| formula | space group | system | functional | remark | result |
|---|---|---|---|---|---|
| C2H8N6NiS2 | P21/c | at 4 GPa | optB88-vdW | doubtful | direction-averaged hole mass m<sub>h</sub> (harmonic mean) 4.089 m_0 |
| orthorhombic LaAl | Cmcm | - | r2SCAN | - | principal component of the electric field gradient at the lanthanum site -12.6 ×10²¹ V/m²; (V<sub>xx</sub> − V<sub>yy</sub>)/V<sub>zz</sub> at the La site 0.34; La quadrupolar coupling magnitude 62.5 MHz; highest zero-field quadrupole resonance frequency of the La nuclei 13.2 MHz |
| Cd2P6O17 | P21/c | In on Cd's site, in the growth that favours it most | r2SCAN with HSE06 band edges | By its imaginary polar vibration the perfect crystal would distort at 0 K, and these numbers are for the undistorted form | energy of formation for net charge +1 with the electron chemical potential at the VBM -2.98 eV; energy of formation for net charge 0 with the electron chemical potential at the VBM 2.06 eV; energy of formation for net charge -1 with the electron chemical potential at the VBM 6.82 eV |
| monoclinic ZnGeAsP | Cc | - | r2SCAN + spin-orbit coupling | - | Seebeck coefficient S of the undoped material in its most conductive direction at 600 K -386 μV K⁻¹; Seebeck coefficient S of the undoped material in its most conductive direction at 900 K -217 μV K⁻¹; thermoelectric power of the undoped crystal along its second-best conducting axis at 600 K -321 μV K⁻¹; thermoelectric power of the undoped crystal along its second-best conducting axis at 900 K -194 μV K⁻¹; intrinsic Seebeck coefficient along the least conductive principal axis at 600 K -161 μV K⁻¹; intrinsic Seebeck coefficient along the least conductive principal axis at 900 K -146 μV K⁻¹ |
| Sc3TaPd12 | P4/mmm | - | r2SCAN | - | modulus of rigidity 81.2 GPa; modulus of elasticity 211 GPa; Poisson's ratio ν 0.30; D<sub>calc</sub> 10.6 g/cm^3; bulk modulus 173 GPa; A^U 0.35 |
| cubic HfPdAgAl | F-43m | - | r2SCAN | - | ΔE<sub>f</sub> -0.47 eV/atom |
| MoWIr6Ge8 | R3 | at 8 GPa | r2SCAN | - | density of states N(E) averaged over approximately E<sub>F</sub> ± 0.4 eV 0.449 states/eV per atom |
| C₆H₁₁AlCl₂O | P-1 | - | r2SCAN+rVV10 | - | principal component of the electric field gradient at the aluminum site 2.27 ×10²¹ V/m²; (V<sub>xx</sub> − V<sub>yy</sub>)/V<sub>zz</sub> at the Al site 0.04; Al quadrupolar coupling magnitude 8.03 MHz; highest zero-field quadrupole resonance frequency of the Al nuclei 2.41 MHz; principal component of the electric field gradient at the oxygen site 12.8 ×10²¹ V/m²; (V<sub>xx</sub> − V<sub>yy</sub>)/V<sub>zz</sub> at the O site 0.71 |